{"compound": "CrB-type YGe", "system": "antimony dissolved at low concentration", "method": "r²SCAN", "remark": "it replaces Ge; with a chemical potential of -0.73 eV for the replaced atom", "solution energy relative to the elemental solute [eV]": -0.62}
{"compound": "hcp rhenium", "space_group": "P63/mmc", "system": "hafnium dissolved at low concentration", "method": "r²SCAN", "remark": "it replaces Re", "solution energy relative to the elemental solute [eV]": 0.70, "solution enthalpy at the solid solubility limit [eV]": 2.38, "change in volume on solute incorporation [Å³ per solute atom]": 6.3, "E_bind of the solute with its most strongly bound neighboring vacancy [eV]": 0.51}
{"compound": "V3Ni", "space_group": "Pm-3n", "system": "magnesium dissolved at low concentration", "method": "r²SCAN", "remark": "it replaces V; with a chemical potential of -0.13 eV for the replaced atom", "solution energy relative to the elemental solute [eV]": 1.25}
{"compound": "SrRh2Ge2", "space_group": "I4/mmm", "system": "dilute Cu solute", "method": "r²SCAN", "remark": "it replaces Ge; with a chemical potential of -1.63 eV for the replaced atom", "solution energy relative to the elemental solute [eV]": 0.10}
{"compound": "B2 FeCo", "space_group": "Pm-3m", "system": "molybdenum dissolved at low concentration", "method": "r²SCAN", "remark": "it replaces Fe; with a chemical potential of -0.43 eV for the replaced atom", "solution energy relative to the elemental solute [eV]": 1.15}
{"compound": "B2 NiAl", "space_group": "Pm-3m", "system": "dilute Hf solute", "method": "r²SCAN", "remark": "it replaces Al; with a chemical potential of -1.14 eV for the replaced atom", "solution energy relative to the elemental solute [eV]": -0.33}
{"compound": "Ti2GeSi3", "space_group": "Pmmn", "system": "phosphorus dissolved at low concentration", "method": "r²SCAN", "remark": "it replaces Ge; with a chemical potential of 0.0 eV for the replaced atom", "solution energy relative to the elemental solute [eV]": -0.38}
{"compound": "TaRu3", "space_group": "P-6m2", "system": "tin dissolved at low concentration", "method": "r²SCAN", "remark": "it replaces Ta; with a chemical potential of -1.07 eV for the replaced atom", "solution energy relative to the elemental solute [eV]": -0.79}
{"compound": "Nb3Se4", "space_group": "P63/m", "system": "zinc dissolved at low concentration", "method": "r²SCAN", "remark": "it replaces Nb; with a chemical potential of -0.83 eV for the replaced atom", "solution energy relative to the elemental solute [eV]": 0.82}
{"compound": "Sr2Cr3As2O2", "space_group": "I4/mmm", "system": "dilute N solute on O's site", "method": "r²SCAN", "remark": "with a chemical potential of -4.41 eV for the replaced atom", "solution energy relative to the elemental solute [eV]": -0.55}
{"compound": "Pt7Cu", "space_group": "Fm-3m", "system": "dilute W solute", "method": "r²SCAN", "remark": "it replaces Pt; with a chemical potential of -0.02 eV for the replaced atom", "solution energy relative to the elemental solute [eV]": -1.81}
{"compound": "SrSn3", "space_group": "R-3m", "system": "palladium dissolved at low concentration", "method": "r²SCAN", "remark": "it replaces Sn; with a chemical potential of 0.0 eV for the replaced atom", "solution energy relative to the elemental solute [eV]": -0.44}